FeCoRhPt (I-4m2) was studied in hybrid DFT (HSE06), where its theoretical band gap equals 0.00 eV.

KZn2(BO3)Br2 (R32, No. 155) was studied in DFT (r2SCAN), where its Fröhlich polaron constant α of conduction electrons equals 2.64, its electron polaron binding energy equals 95 meV, its polaronic electron mass equals 0.76 m0, its hole Fröhlich parameter α<sub>h</sub> equals 7.03 and its mean longitudinal optical phonon energy equals 35 meV.

ordered CuAlSe<sub>1.5</sub>S<sub>0.5</sub> (C2) was studied in r²SCAN + spin-orbit coupling, where its intrinsic charge-carrier density (n<sub>i</sub>, 900 K) equals 1.5e+15 cm⁻³.

Si on N's site in Sr5Mo2N7 (P-1) (site 2i at 0.03 0.55 0.82) was studied in r²SCAN with HSE06 band edges, where its unpaired-spin count for q = +1 equals 0.00, its unpaired-spin count for q = 0 equals 1 and its unpaired-spin count for q = -1 equals 0.00.

Within DFT (LDA), a substitutional Fe impurity at the Ni site in dinickel boride (I4/mcm) (1 of 16 replaced) (remark: doubtful: it includes the strain energy of another functional's geometry) is found to have a substitution energy E<sub>sub</sub> of 0.33 eV.

Fe<sub>3</sub>Co (C2/m) was studied in DFT (r2SCAN), where its slope of ln(magnetic moment) vs. ln(volume) equals 0.43.

HgRhTeO6 (C2/c) was studied in DFT (r2SCAN), where its Curie point T<sub>c</sub> equals 41 K, its MFA critical temperature T<sub>c</sub> equals 63 K, its T<sub>CW</sub> equals 63 K, its spin wave (SW) bandwidth W<sub>SW</sub> equals 62 meV, its spin wave stiffness parameter D<sub>sw</sub> equals 83 meV Å² and its micromagnetic exchange stiffness equals 0.29 pJ/m.

Within r²SCAN+rVV10 with HSE06 band edges, an Al vacancy defect in ordered Ga<sub>0.5</sub>Al<sub>0.5</sub>Sb (R3m) is found to have an unpaired-spin count for q = -1 of 0.00, an unpaired-spin count for q = -2 of 1 and an unpaired-spin count for q = -3 of 0.00.